- 1T-rhodium ditelluride (RhTe2): r2SCAN+rVV10 constant-volume heat capacity at 50 K 30.3 J/(mol K), constant-volume heat capacity at 100 K 55.8 J/(mol K), constant-volume heat capacity at 200 K 69.3 J/(mol K), constant-volume heat capacity at 298 K 72.3 J/(mol K), constant-volume heat capacity at 600 K 74.1 J/(mol K), constant-volume heat capacity at 1000 K 74.7 J/(mol K)
- TiCoIrAl (Pmmm): PBEsol+DMFT Sommerfeld coefficient γ 13.760 mJ/(mol K²)
- melt-quenched amorphous In2O3–Ga2O3 (71 mol% In2O3, 29 mol% Ga2O3): r2SCAN+rVV10 (remark: a learned potential made the glass) phonon contribution to the entropy at 300 K 2.60 k_B per atom, energy of zero-point motion 63.1 meV per atom
- AgHg2BSe4 (I-4, tetragonal): r2SCAN+rVV10, harmonic r2SCAN first phonon gap ω_top/ω_bottom (no gap = 1) 1.14, DFT-r2SCAN zero point energy 31.0 meV per atom, phonon entropy at 298 K calculated with r2SCAN 338.4 J/(mol K)
- SrCrN3 (Cmcm, orthorhombic): DFT (r2SCAN) energy above the ground-state hull 123 meV per atom, E_coh 4.64 eV atom⁻¹, Fermi-level density of states 0.08 per eV per atom, γ_bare 0.95 mJ/(mol K²), density 4.33 g cm⁻³
- Ca2Ni6SnC (R-3m, rhombohedral), +1.2% (0001) biaxial strain: PBEsol+DMFT Sommerfeld coefficient γ 19.41 mJ/(mol K²)
- monocalcium aluminate-II (CaAl2O4): r2SCAN, harmonic r2SCAN first phonon gap ω_top/ω_bottom (no gap = 1) 1.07, DFT-r2SCAN zero point energy 81.9 meV per atom, phonon entropy at 298 K calculated with r2SCAN 112.7 J/(mol K) [experiment: standard entropy = 114 J/(mol K) (298 K)]
- MgCu3 (P63/mmc, hexagonal): DFT (r2SCAN) energy above the ground-state hull 57 meV per atom, E_coh 3.39 eV atom⁻¹, Fermi-level density of states 0.25 per eV per atom, γ_bare 2.32 mJ/(mol K²), density 6.87 g cm⁻³
- Zr2TiGa2 (P4/mbm, tetragonal), (100)-oriented surface, film 10.5 angstroms in thickness: PBEsol+DMFT Sommerfeld coefficient γ 25.165 mJ/(mol K²)
- EuNi2SiP (I4mm, tetragonal): DFT (r2SCAN) energy above the ground-state hull 8 meV per atom, E_coh 4.77 eV atom⁻¹, Fermi-level density of states 0.71 per eV per atom, γ_bare 8.30 mJ/(mol K²), density 7.28 g cm⁻³
- Sr2Pd3Ag (R-3m, rhombohedral): DFT (r2SCAN) energy above the ground-state hull 1 meV per atom, E_coh 3.69 eV atom⁻¹, Fermi-level density of states 0.38 per eV per atom, γ_bare 5.34 mJ/(mol K²), density 7.95 g cm⁻³
- YNi5Sn2 (Immm, orthorhombic): DFT (r2SCAN) energy above the ground-state hull 132 meV per atom, E_coh 4.45 eV atom⁻¹, Fermi-level density of states 0.81 per eV per atom, γ_bare 15.28 mJ/(mol K²), density 8.13 g cm⁻³, formation enthalpy with spin-orbit coupling -0.215 eV atom⁻¹
- SnGeTe3 (P-31m, trigonal): r2SCAN+rVV10 energy above the ground-state hull 0.0 meV per atom, E_coh 3.17 eV atom⁻¹, Fermi-level density of states 0.43 per eV per atom, γ_bare 5.10 mJ/(mol K²), density 6.00 g cm⁻³, formation enthalpy with spin-orbit coupling -0.157 eV atom⁻¹
- 1T-vanadium disulfide (VS2), -1.5% (10-10) biaxial strain, out-of-plane dimension fixed: PBEsol+DMFT Sommerfeld coefficient γ 6.969 mJ/(mol K²)
- Sc2AsTe (P63/mmc, hexagonal): DFT (r2SCAN) energy above the ground-state hull 0.0 meV per atom, E_coh 4.85 eV atom⁻¹, Fermi-level density of states 0.54 per eV per atom, γ_bare 5.12 mJ/(mol K²), density 5.32 g cm⁻³, formation enthalpy with spin-orbit coupling -1.543 eV atom⁻¹
- Ti3Rh (Immm, orthorhombic): DFT (r2SCAN) energy above the ground-state hull 24 meV per atom, E_coh 5.35 eV atom⁻¹, Fermi-level density of states 0.85 per eV per atom, γ_bare 8.04 mJ/(mol K²), density 6.56 g cm⁻³
- Ca4CrCo2C5 (C2/m, monoclinic): DFT (r2SCAN) energy above the ground-state hull 108 meV per atom, E_coh 5.03 eV atom⁻¹, Fermi-level density of states 0.34 per eV per atom, γ_bare 9.7 mJ/(mol K²), density 3.34 g cm⁻³
- La4Sb2AsTe (P2/m): r2SCAN+rVV10 energy above the ground-state hull 24 meV per atom, E_coh 5.21 eV atom⁻¹, Fermi-level density of states 0.28 per eV per atom, γ_bare 5.28 mJ/(mol K²), density 6.28 g cm⁻³, formation enthalpy with spin-orbit coupling -1.702 eV atom⁻¹
- V5NiPd4 (P4/mmm, tetragonal): DFT (r2SCAN) energy above the ground-state hull 56 meV per atom, E_coh 4.64 eV atom⁻¹, Fermi-level density of states 0.91 per eV per atom, γ_bare 21.4 mJ/(mol K²), density 8.92 g cm⁻³
- CrNi3P4 (Pm, monoclinic): DFT (r2SCAN) energy above the ground-state hull 68 meV per atom, E_coh 4.32 eV atom⁻¹, Fermi-level density of states 0.35 per eV per atom, γ_bare 6.56 mJ/(mol K²), density 6.00 g cm⁻³
- calcium indate (CaIn2O4) (Fd-3m, cubic): DFT (r2SCAN) 50 K vibrational entropy 9.8 J/(mol K), 100 K vibrational entropy 35.0 J/(mol K), 200 K vibrational entropy 94.5 J/(mol K), 298 K vibrational entropy 146.3 J/(mol K), 600 K vibrational entropy 254.8 J/(mol K), 1000 K vibrational entropy 340.9 J/(mol K)
- Co3Ag2Ru3 (P3m1, trigonal), in the Co3Ag2Cu3 lattice: PBEsol+DMFT Sommerfeld coefficient γ 43.776 mJ/(mol K²)
- a-Zr62Cu38 (at.%): DFT (r2SCAN) (remark: a learned potential made the glass) DOS(EF) 0.90 per eV per atom, bare Sommerfeld coefficient 2.5 ×10⁻⁴ k_B/K per atom
- Sc3Zn2Al2 (C2/m, monoclinic): DFT (r2SCAN) energy above the ground-state hull 68 meV per atom, E_coh 3.57 eV atom⁻¹, Fermi-level density of states 0.39 per eV per atom, γ_bare 6.51 mJ/(mol K²), density 4.15 g cm⁻³
- CoNi4 (R-3m, rhombohedral): PBEsol+DMFT Sommerfeld coefficient γ 86.00 mJ/(mol K²)
- melt-quenched amorphous Mg0.5Si0.5O0.75N0.5: r2SCAN+rVV10 (remark: a learned potential made the glass) phonon contribution to the entropy at 300 K 1.65 k_B per atom, energy of zero-point motion 93.1 meV per atom
- V2Pt3 (Immm), at 4.5 GPa: PBEsol+DMFT Sommerfeld coefficient γ 13.155 mJ/(mol K²)
- La3Rh8Pt (R-3m, rhombohedral): DFT (r2SCAN) energy above the ground-state hull 0.0 meV per atom, E_coh 5.71 eV atom⁻¹, Fermi-level density of states 0.85 per eV per atom, γ_bare 24.1 mJ/(mol K²), density 10.91 g cm⁻³, formation enthalpy with spin-orbit coupling -0.626 eV atom⁻¹
- tetragonal dimolybdenum nitride (Mo2N), ε = +2.4% along [110], all other strain components zero: PBEsol+DMFT Sommerfeld coefficient γ 6.369 mJ/(mol K²)
- LaRu2Sb2 (Fmmm): PBEsol+DMFT Sommerfeld coefficient γ 7.790 mJ/(mol K²)
- ZrNbP (Pnma, orthorhombic): DFT (r2SCAN) 50 K vibrational entropy 3.0 J/(mol K), 100 K vibrational entropy 17.7 J/(mol K), 200 K vibrational entropy 50.7 J/(mol K), 298 K vibrational entropy 75.9 J/(mol K), 600 K vibrational entropy 125.4 J/(mol K), 1000 K vibrational entropy 162.9 J/(mol K)
- TaAl3 (P4/mmm): DFT-PBEsol softest optical mode frequency at q = 0 (negative if unstable) 79.85 cm-1, average linear thermal expansion coefficient at 300 K 11.97 ppm/K, CTE perpendicular to c at 300 K 11.77 ppm/K, c-axis coefficient of thermal expansion (CTE) at 300 K 12.39 ppm/K, Grüneisen parameter at 300 K 1.749, Cp (300 K) 93.88 J/(mol K) [experiment: TaAl3 (I4/mmm): linear thermal expansion coefficient = 11.7 10⁻⁶/K]